First-principles data

At the r²SCAN+rVV10 level, monoclinic BiIn3Se (P2_1/m) shows a second-order elastic constant C11 of 48.8 GPa, a second-order elastic constant C12 of 11.1 GPa, a second-order elastic constant C13 of 13.6 GPa, a second-order elastic constant C22 of 60.7 GPa, a second-order elastic constant C23 of 28.4 GPa and a second-order elastic constant C33 of 41.3 GPa.

At the DFT (r2SCAN) level, tetragonal Er5Tl3 (I4/mcm) shows an imaginary part of the interband dielectric function at 3 eV of 9.2 and an imaginary part of the interband dielectric function at 5 eV of 9.3.